DFT results

According to r²SCAN+rVV10, Bi3SbTe6 (R-3m, no. 166) has a S11 + S12 at 0 K of 14.5 1/TPa, an elastic compliance constant s13 at T = 0 K of -8.26 1/TPa and an elastic compliance constant s33 at T = 0 K of 40.8 1/TPa.